First-principles data

* Zn8IrRh2 (#71): r2SCAN density ρ 9.93 g/cm³
* Sc6BiSe4 (#63): r2SCAN density ρ 5.52 g/cm³, formation energy ΔE_cp relative to the most competing phases 45 meV/atom, cohesive energy (E_coh) 4.79 eV per atom, density of states at the Fermi energy 0.72 per eV per atom
* TiIr2 (Immm): r2SCAN density ρ 16.33 g/cm³, formation energy ΔE_cp relative to the most competing phases 303 meV/atom, cohesive energy (E_coh) 6.86 eV per atom, density of states at the Fermi energy 1.20 per eV per atom
* TiScSbO6 (#182): r2SCAN+rVV10 density ρ 4.94 g/cm³, formation energy ΔE_cp relative to the most competing phases 121 meV/atom, cohesive energy (E_coh) 5.98 eV per atom
* ZnCd2BeAs8 (#21): r2SCAN+rVV10 density ρ 5.65 g/cm³, formation energy ΔE_cp relative to the most competing phases 76 meV/atom, cohesive energy (E_coh) 2.83 eV per atom
* Ti2Zr2C3 (#12): r2SCAN density ρ 5.56 g/cm³, formation energy ΔE_cp relative to the most competing phases 15 meV/atom, cohesive energy (E_coh) 7.15 eV per atom, density of states at the Fermi energy 0.38 per eV per atom
* B2O3 (#167): r2SCAN density ρ 1.75 g/cm³, formation energy ΔE_cp relative to the most competing phases 23 meV/atom, cohesive energy (E_coh) 6.70 eV per atom; vs observed: B2O3 (amorphous): density 1.81 g/cm³ (298 K); B2O3 (phase not stated): cohesive energy 3145.7 kJ/mol (298 K, enthalpy of atomisation at 298.15 K)
* glassy (HfO2)0.452(Al2O3)0.199(La2O3)0.171(ZrO2)0.178: r2SCAN+rVV10 (remark: a learned potential made the glass) density ρ 6.40 g/cm³
* MgN2H6Br2 (#62): r2SCAN+rVV10 density ρ 2.64 g/cm³
* Cu2Si2As3P (#35): r2SCAN density ρ 4.69 g/cm³, formation energy ΔE_cp relative to the most competing phases 19 meV/atom, cohesive energy (E_coh) 3.75 eV per atom, density of states at the Fermi energy 0.32 per eV per atom
* Ti2CO2 (#65): r2SCAN+rVV10 density ρ 4.62 g/cm³, formation energy ΔE_cp relative to the most competing phases 63 meV/atom, cohesive energy (E_coh) 7.04 eV per atom, density of states at the Fermi energy 0.17 per eV per atom
* glassy Ge43As9Te25Se23: r2SCAN+rVV10 (remark: a learned potential made the glass) density ρ 5.082 g/cm³, E-modulus 28.120 GPa, average number of nearest neighbors per atom 2.943, mean bond length ⟨d⟩ 2.556 Å, energy of formation -0.018 eV per atom
* Sn2Se3 (P-3m1): rev-vdW-DF2 density ρ 5.98 g/cm³, formation energy ΔE_cp relative to the most competing phases 0 meV/atom, density of states at the Fermi energy 0.40 per eV per atom
* Ga2Zn2Au4Sc3 (#164): r2SCAN (remark: elastically unstable) density ρ 9.64 g/cm³
* Cu2Cl3 (#9): r2SCAN+U density ρ 3.56 g/cm³
* a-SiO₂–TiO₂ (89 mol% SiO₂, 11 mol% TiO₂): r2SCAN+rVV10 (remark: a learned potential made the glass) density ρ 2.386 g/cm³, E-modulus 63.585 GPa, ⟨CN_cation⟩ 4.025, mean bond length ⟨d⟩ 1.645 Å, energy of formation -2.981 eV per atom